Computed values

Crystal & Symmetry & Method & Remark & B/G & Speed of longitudinal sound waves [km/s] & Transverse sound velocity [km/s] & Average sound velocity [km/s] & Debye temperature (Θ_D) [K] & κ_L,min [W/m·K] \\
\hline
Hf4GeAs3 & P-3m1 & r²SCAN & metallic, and in good metals electrons carry most of the heat & 1.67 & 4.73 & 2.73 & 3.03 & 333 & 0.77 \\